Simulation summary

Calculations on orthorhombic MgGa3Sn in Pmmn with r²SCAN yield a ħω_p of 6.90 eV, a root mean square (RMS) electron velocity on the Fermi surface of 10.2 ×10⁵ m/s, an electrical resistivity times electron MFP of 11.2 ×10⁻¹⁶ Ω m², a smallest principal plasma frequency of 6.66 eV, a ħω_p (max) of 7.04 eV and a ρ_0λ along the best axis of 10.5 ×10⁻¹⁶ Ω m².
Calculations on hexagonal AgAu4Bi in P6/mmm with r²SCAN yield an electron occupation of the 4d subshell per silver atom of 9.9, a centroid of the occupied Ag 4d PDOS (E_F = 0) of -4.63 eV, an electron occupation of the 5d subshell per gold atom of 9.8, a centroid of the occupied Au 5d PDOS (E_F = 0) of -4.27 eV, an electron occupation of the 6s subshell per bismuth atom of 2.0 and a centroid of the occupied Bi 6s PDOS (E_F = 0) of -11.05 eV.
Calculations on R-3m Cs2O(0001) on Fd-3m Si(111) with r2SCAN+rVV10 with HSE06 band edges yield a barrier height for holes going from Cs2O to Si of 0.0363 eV and a barrier height for electrons going from Si to Cs2O of 1.19 eV.
With r²SCAN, we obtain for orthorhombic TaVMo2B4 in Amm2 a theoretical bandgap of 0.00 eV.
Calculations on n-type carriers in cubic ordered CdTe0.25Se0.75 in P-43m with HSE06 with spin–orbit coupling yield a thermopower at 600 K for a doping level of 1e+18 cm⁻³ of -302 μV K⁻¹ and a thermopower at 600 K for a doping level of 1e+19 cm⁻³ of -131 μV K⁻¹.
Calculations on Nb2Te in P4/nmm with r2SCAN+rVV10 yield a colour parameter L* of 77, a CIELAB red-green coordinate a* of 4, a CIE b* of 5 and a C* value in CIELAB color space of 6.
Calculations on rhombohedral antimony telluride with r2SCAN+rVV10 yield an average linear thermal expansion coefficient at room temperature of 15.2 ppm/°C, a mean coefficient of linear thermal expansion from 300 to 1000 K of 15.3 ppm/°C, an α_L (full QHA, 300 K) of 17.7 ppm/°C, a thermal expansivity due to electrons of -0.1 ppm/°C, an average Gruneisen parameter at room temperature of 1.04 and a (∂P/∂T)_V at room temperature of 1.3 MPa/K. Experiment gives it a Grüneisen parameter of 2.3 (270 K).
With r2SCAN+rVV10, we obtain for cubic Sn3As4 in P-43m an n-type DOS effective mass of 0.35 m_0, an effective density of states in the conduction band at room temperature of 5.2e+18 cm⁻³, an energy of the next conduction band above the lowest one of 0.00 eV, an effective mass of a hole (m*_h) of 0.43 m_0, a m_dh* of 2.7 m_0 and an effective density of states in the valence band at room temperature of 1.1e+20 cm⁻³.
Calculations on monoclinic NiV3O8 in C2 with r2SCAN+U yield an n-type DOS effective mass of 14 m_0, an effective density of states in the conduction band at room temperature of 1.4e+21 cm⁻³, an energy distance to the next-lowest conduction band with the same spin orientation of 0.16 eV, an effective mass of a hole (m*_h) of 10 m_0, a m_dh* of 8.2 m_0 and an effective density of states in the valence band at room temperature of 5.9e+20 cm⁻³.
With r2SCAN+U+rVV10, we obtain for tetragonal Ca2CuO2Br2 in I4/mmm a magnitude of C_Q(Cu) of 47.8 MHz, a highest-frequency Cu NQR line of 23.9 MHz, a V_zz at the O nucleus of 8.68 ×10²¹ V/m², a η_Q(O) of 0.25, a magnitude of C_Q(O) of 5.37 MHz and a highest-frequency O NQR line of 1.59 MHz.
With r2SCAN+U shifted to the HSE06 gap, we obtain for triclinic Sr12Co10O27 in P1 a n(0) of 2.08, an electronic dielectric constant of 4.32, an index of refraction n for 589 nm light of 2.18, a long-wavelength Δn of 0.235, a Δn at 589 nm of 0.299 and a direct optical absorption onset E_onset at 1 μm⁻¹ of 2.55 eV.
With r2SCAN0, we obtain for K2Zn(CN)4 in Fd-3m a K_0 of 19 GPa.